DFT results

Crystal; Space group; Method; Density-of-states mass of the holes by G0W0 [mₑ]
orthorhombic SrCaGe; Pnma, No. 62; G₀W₀@r²SCAN, with spin-orbit coupling where it matters, at 300 K; 1.28